First-principles data

Crystal; Space group; Case; Functional; Remark; me* [m0]; expt.
Ge2BiSb3Se8; Pm; -; rev-vdW-DF2; doubtful: the gap is so narrow that the bands may be inverted; 0.15; -
wurtzite ZnTe; P63mc; +2% uniaxial strain along [11-20]; LDA (VWN); -; 0.07; unstrained ZnTe (cubic, F-43m): electron mass 0.122 m_e
CoI₁₂Y₇; R3̄, #148; -; r2SCAN+rVV10; -; 2.80; -
BaCuSi2P3; P21/m; -; DFT (PBEsol); doubtful: the gap is so narrow that the bands may be inverted; 0.26; -
BrOPa; R3̄m, #166; -; r2SCAN+rVV10; -; 3.60; -
SrPbSSe; R3m; -; DFT (PBEsol); -; 0.22; -
Li₂Se₃Si; Imm2, #44; -; LAK; -; 0.41; -
K2CdSnI6; R3; +2% biaxial strain in the (0001) plane; DFT (r2SCAN); -; 0.37; -
Br₆SnZr; R3̄, #148; -; DFT (PBEsol); -; 0.51; -
Fe2CrO5; C2/c; -; r2SCAN+U; -; 24.00; -
Br₆MgNp; C2/m, #12; -; r2SCAN+rVV10; -; 8.10; -
CdHg₂S₃; Cc, #9; -; GAM; doubtful: the gap is so narrow that the bands may be inverted; 0.04; -